Crystal, Symmetry, Method, Lowest optical phonon at the zone centre (negative if imaginary) [cm⁻¹]
HfAu3S4, P-43m, DFT-HSE06, -30.68